First-principles data

Formula	Symmetry	Functional	Real part of the dielectric function at 633 nm	Optical dielectric constant (imaginary part, 633 nm)
EuPd3S4	Pm-3n	r²SCAN	9.0	15
CaAg6Al4	P-6m2	r²SCAN	-13	13
C15 TaCo2	-	r²SCAN	-2.6	28
hexagonal SrCaCu4Al2	P-6m2, no. 187	r²SCAN	-8.5	8.7
tetragonal Sr2NiSbN	P4/mmm, no. 123	r²SCAN	4.2	3.7
CaLaPd5Ga2	P4/mmm	r²SCAN	2.4	17
tetragonal Sr2Pt3Al4Si	P-4m2, no. 115	r²SCAN	-11	21
tetragonal MgAg2In	P4/mmm, no. 123	r²SCAN	-14	24
Co2Pt3Zn	P4/mmm	r²SCAN	-3.5	23
cubic MgRhPtAl	F-43m, no. 216	r²SCAN	-3.8	16
tetragonal Sc5CS4	I4/mmm, no. 139	r²SCAN	1.8	5.3
SrPdO(PO4)	C2/c	r²SCAN	4.4	0.68
tetragonal Sc2Ge	P4/nmm, no. 129	r²SCAN	11	22
CaFe2Al2B	P4/mmm	r²SCAN	2.6	13
tetragonal SrPt3P	P4/nmm, no. 129	r²SCAN	1.6	23
orthorhombic LaGaAl2	Cmcm, no. 63	r²SCAN	-8.1	31
B2 HfOs	-	r²SCAN	23	17
orthorhombic Ti5Ga2As	Amm2, no. 38	r²SCAN	-0.79	21
Sr2MgAg2Zn	Ibam	r²SCAN	-10	12
tetragonal ordered ScSb0.2As0.8	I4/m, no. 87	r²SCAN	8.8	15
tetragonal CaCuGa5	P4/mmm, no. 123	r²SCAN	-21	32
La4B2N5	C2/m	r²SCAN	7.0	3.0
trigonal Ta3MnGa2C2	P3m1, no. 156	r²SCAN	5.1	20
Sc4PdGaAl2	R-3m	r²SCAN	2.4	18